Calculations on cubic Sr₃ZnO₄ in Pm3̄m, No. 221 with PBEsol+U yield a conventional cell volume (Z = 1) of 122.7 Å³.
With DFT (r2SCAN), we obtain for monoclinic CoRh₂Se₄ in C2/m, No. 12 a cell volume of 261.9 Å³ and a number of atoms in the cell of 14.
Calculations on tetragonal TiVBe₃ in P4/mmm, No. 123 with DFT (r2SCAN) yield a volume of the conventional unit cell (Z = 2) of 109.2 Å³.
Calculations on MgAu4Zn3 in R3 with DFT (r2SCAN) yield a unit cell volume (hexagonal axes) of 391.4 Å³ and a number of atoms in the cell of 24.
Calculations on rhombohedral rubidium hexafluoroarsenate in R3̄, No. 148 with r2SCAN+rVV10 yield a cell volume (hexagonal axes, Z = 3) of 344.4 Å³.
With PET-OMat-S (machine-learned potential), we obtain for orthorhombic Y₅P₄S in Immm, No. 71 a unit cell volume (20 atoms) of 449.6 Å³.
With DFT (r2SCAN), we obtain for Cu5ZnAl2 in P4/mmm a unit-cell volume of 98.88 Å³, a number of formula units Z of 1 and a volume per atom of 12.36 Å³.
With DFT (PBE), we obtain for orthorhombic AgCuAs₂S₂ in Pmn2₁, No. 31 a unit cell volume (Z = 2) of 264.0 Å³ and a volume per atom of 22.00 Å³.
Calculations on AlN in F-43m with rVV10 yield a volume of the conventional unit cell of 86.08 Å³ and a number of formula units Z of 4.
With DFT (r2SCAN), we obtain for cubic Sr₆SnO₈ in Fm3̄m, No. 225 a cell volume V (Z = 4) of 1041 Å³.
With SCAN+rVV10, we obtain for trigonal SrMg₂H₆ in P3̄1m, No. 162 a conventional cell volume of 114.9 Å³ and a number of formula units Z of 1.
With DFT (r2SCAN), we obtain for cubic Zr₃₂C₃₁ in Pm3̄m, No. 221 a unit cell volume (63 atoms) of 837.3 Å³.
With DFT (LDA), we obtain for zinc-blende boron nitride a unit cell volume of 46.04 Å³ and a number of formula units Z of 4.
With DFT (r2SCAN), we obtain for triclinic Ge₂WO₅ in P1̄, No. 2 a conventional cell volume (Z = 4) of 374.1 Å³ and a volume per atom of 11.69 Å³.
Calculations on trigonal LiMgAlF₆ in P321, No. 150 with r2SCAN+rVV10 yield a cell volume of 264.3 Å³ and a number of formula units Z of 3.
Calculations on monoclinic Cs₂HgTiO₄ in P2₁/m, No. 11 with r2SCAN+U yield a unit cell volume of 320.8 Å³ and a number of atoms in the cell of 16.